Q: What does r²SCAN give for Ga$_{6}$Pt$_{2}$Mo$_{2}$Nb in Cm, #8?
A: The ⟨d⟩ from the Ga site to its 12 NNs is 2.808 Å.